According to HSE06, ZrSiO₄ (Pmn2₁, no. 31) has a formation energy from the elements of -2.89 eV/atom. In the lab, ZrSiO4 (phase not stated) shows a formation enthalpy of -2033.4 kJ/mol, or -3.5125 eV/atom (298 K).